{"compound": "zinc-blende ZnSe", "method": "HSE06, with r²SCAN's spin-orbit correction", "calculated photodiode E_g [eV]": 2.36}
{"compound": "InGeSe", "space_group": "No. 166", "system": "wavelength: 850, thickness: 600, diameter: 5, bias: 1.2, gap: HSE06, bands: hse06, electron mobility: 270", "method": "HSE06, with r²SCAN's spin-orbit correction", "remark": "with an input set by hand", "calculated photodiode E_g [eV]": 0.73}